CuNi<sub>4</sub>Y<sub>2</sub>Ge<sub>3</sub> (P-4m2); r²SCAN; E<sub>hull</sub>: 6 meV/atom; E<sub>coh</sub>: 4.85 eV per atom; DOS at the Fermi level: 0.64 per eV per atom; γ<sub>bare</sub>: 15.0 mJ/(mol K²); crystal density: 7.42 g/cm³
AlAuNb<sub>6</sub> (Pm-3); r²SCAN; E<sub>hull</sub>: 20 meV/atom; E<sub>coh</sub>: 5.88 eV per atom; DOS at the Fermi level: 1.35 per eV per atom; γ<sub>bare</sub>: 25.44 mJ/(mol K²); crystal density: 9.22 g/cm³; formation energy with SOC: -0.201 eV per atom
Nb3Fe8Al (P3m1); r²SCAN; E<sub>hull</sub>: 42 meV/atom; E<sub>coh</sub>: 5.09 eV per atom; DOS at the Fermi level: 0.76 per eV per atom; γ<sub>bare</sub>: 21.5 mJ/(mol K²); crystal density: 7.79 g/cm³
Ga<sub>2</sub>Pt<sub>9</sub>Fe (P4/mmm); r²SCAN; E<sub>hull</sub>: 12 meV/atom; E<sub>coh</sub>: 5.53 eV per atom; DOS at the Fermi level: 0.64 per eV per atom; γ<sub>bare</sub>: 18.1 mJ/(mol K²); crystal density: 18.19 g/cm³; formation energy with SOC: -0.380 eV per atom
Pu<sub>2</sub>PaRb<sub>3</sub>Te<sub>6</sub> (C2/m); r²SCAN+rVV10; E<sub>hull</sub>: 0.0 meV/atom; E<sub>coh</sub>: 4.03 eV per atom; DOS at the Fermi level: 0.90 per eV per atom; γ<sub>bare</sub>: 25.3 mJ/(mol K²); crystal density: 6.22 g/cm³; formation energy with SOC: -1.347 eV per atom
Pd<sub>3</sub>NiTi<sub>2</sub>HfAs<sub>4</sub> (Pm); r²SCAN; E<sub>hull</sub>: 33 meV/atom; E<sub>coh</sub>: 4.78 eV per atom; DOS at the Fermi level: 0.18 per eV per atom; γ<sub>bare</sub>: 4.5 mJ/(mol K²); crystal density: 8.69 g/cm³; formation energy with SOC: -0.762 eV per atom
ordered TiGa<sub>1.5</sub>Al<sub>1.5</sub> (Pmmm); r²SCAN; E<sub>hull</sub>: 57 meV/atom; E<sub>coh</sub>: 3.96 eV per atom; DOS at the Fermi level: 0.54 per eV per atom; γ<sub>bare</sub>: 5.08 mJ/(mol K²); crystal density: 5.24 g/cm³
ZrTi3V8 (Cm); r²SCAN; E<sub>hull</sub>: 91 meV/atom; E<sub>coh</sub>: 4.68 eV per atom; DOS at the Fermi level: 1.54 per eV per atom; γ<sub>bare</sub>: 43.7 mJ/(mol K²); crystal density: 5.72 g/cm³